Computed values

At the HSE06 level, Y3AlO6 (R-3) shows a unit-cell volume (hexagonal axes) of 778.8 Å³ and a number of formula units Z of 6.

According to MACE-MPA-0 (machine-learned potential), Mn2Fe3 (C2/m) has a unit cell volume (Z = 2) of 108.7 Å³.

At the vdW-DF2 level, TiPd7 (I4/mmm) shows a cell volume (16 atoms) of 267.6 Å³.

At the AM05 level, Ba3PBi (P-6m2) shows a unit cell volume (Z = 1) of 239.6 Å³.